Computed values

Q: What does r²SCAN+U give for Dy2NiMnO6 (P21/c)?
A: The average Bader volume of Dy is 12.7 Å3, the average Bader volume of Ni is 8.2 Å3, the average Bader volume of Mn is 6.5 Å3 and the average Bader volume of O is 11.3 Å3.

Q: What does r²SCAN+rVV10 give for C<sub>11</sub>H<sub>9</sub>F<sub>2</sub>N<sub>3</sub>O (P-1, #2)?
A: The average Bader volume of C is 9.0 Å3, the average Bader volume of H is 6.1 Å3, the average Bader volume of O is 17.4 Å3, the average Bader volume of N is 13.8 Å3 and the average Bader volume of F is 16.0 Å3.

Task: estimate the DFT (r2SCAN) result for B<sub>2</sub>BiFO<sub>4</sub> (P3<sub>2</sub>, #145).
Answer: average Bader volume of Bi 17.7 Å3, average Bader volume of B 1.1 Å3, average Bader volume of O 12.6 Å3 and average Bader volume of F 14.1 Å3

Task: estimate the DFT (r2SCAN) result for CaGe<sub>2</sub>Ir (Cmcm, #63).
Answer: average Bader volume of Ca 14.0 Å3, average Bader volume of Ir 24.8 Å3 and average Bader volume of Ge 20.6 Å3

Task: estimate the r²SCAN+rVV10 result for AgBr<sub>2</sub>SSb (Cmcm, #63).
Answer: average Bader volume of Ag 19.8 Å3, average Bader volume of Sb 22.1 Å3, average Bader volume of S 24.8 Å3 and average Bader volume of Br 30.4 Å3

Task: estimate the r²SCAN+U result for Rb4NaPu3O12 (C2/m).
Answer: average Bader volume of Rb 23.0 Å3, average Bader volume of Na 9.0 Å3, average Bader volume of Pu 13.6 Å3 and average Bader volume of O 15.1 Å3

Task: estimate the DFT (r2SCAN) result for cubic perovskite CsF<sub>3</sub>Pb.
Answer: average Bader volume of Cs 38.0 Å3, average Bader volume of Pb 21.0 Å3 and average Bader volume of F 17.9 Å3

Q: What does DFT (r2SCAN) give for NiPaPb<sub>2</sub>S<sub>5</sub> (Cmc2<sub>1</sub>, #36)?
A: The average Bader volume of Pb is 24.6 Å3, the average Bader volume of Ni is 12.8 Å3, the average Bader volume of Pa is 18.8 Å3 and the average Bader volume of S is 26.6 Å3.

Q: What does r²SCAN+rVV10 give for Cs<sub>2</sub>Np<sub>2</sub>RhSe<sub>6</sub> (P-1, #2)?
A: The average Bader volume of Cs is 38.0 Å3, the average Bader volume of Rh is 16.4 Å3, the average Bader volume of Np is 21.0 Å3 and the average Bader volume of Se is 33.8 Å3.

Q: What does DFT (r2SCAN) give for Ge<sub>3</sub>Yb<sub>2</sub>Zn<sub>3</sub> (C2/m, #12)?
A: The average Bader volume of Yb is 16.3 Å3, the average Bader volume of Zn is 15.9 Å3 and the average Bader volume of Ge is 24.4 Å3.

Task: estimate the r²SCAN+rVV10 result for C<sub>5</sub>H<sub>10</sub>Cl<sub>2</sub>CuN<sub>4</sub> (P-1, #2).
Answer: average Bader volume of Cu 11.3 Å3, average Bader volume of C 8.8 Å3, average Bader volume of N 12.4 Å3, average Bader volume of H 6.7 Å3 and average Bader volume of Cl 28.4 Å3

Task: estimate the r²SCAN+U result for BaCe(CO3)2F (R-3m).
Answer: average Bader volume of Ba 23.8 Å3, average Bader volume of Ce 16.6 Å3, average Bader volume of C 3.0 Å3, average Bader volume of O 13.4 Å3 and average Bader volume of F 15.1 Å3